* Ge1 Ir4 Si3 [Pm]: GGA-PBE conventional cell volume (8 atoms) 118.7 Å³
* F8 Ni1 Sb1 [C2/m]: r2SCAN+U volume of the conventional unit cell (20 atoms) 254.8 Å³
* ThNCl [P4/nmm]: r²SCAN unit cell volume (6 atoms) 117.2 Å³
* NaTmO<sub>2</sub> (sodium thulium oxide) [I4<sub>1</sub>/amd]: GGA-PBE cell volume (Z = 4) 216.4 Å³
* Ca2YFe3O9 [P21/c]: r2SCAN+U volume of the conventional unit cell 654.6 Å³, number of formula units Z 4
* Ge4 La1 Pr1 Pt4 Sc2 [C2/m]: GGA-PBEsol unit cell volume 457.6 Å³, number of atoms in the cell 24
* BaSrTiS<sub>4</sub> (barium strontium titanium sulfide) [I4mm]: GGA-PBEsol conventional cell volume 332.1 Å³, number of atoms in the cell 14
* Na<sub>2</sub>ZnI<sub>4</sub> (sodium zinc iodide) [Pnma]: r2SCAN+rVV10 cell volume 1014 Å³, number of formula units Z 4, volume per atom 36.20 Å³
* B5 La1 O10 Zn1 [P2<sub>1</sub>/c]: r²SCAN conventional cell volume (68 atoms) 636.5 Å³
* Hf3SnC2Sb [R3m]: r²SCAN cell volume V (hexagonal axes) 395.2 Å³, number of formula units Z 3
* MnF<sub>3</sub> (manganese fluoride) [R-3]: r2SCAN+U unit cell volume (hexagonal axes, Z = 6) 320.9 Å³
* KBaPb6 [Fm-3m]: r2SCAN+rVV10 cell volume V 1018 Å³, number of formula units Z 4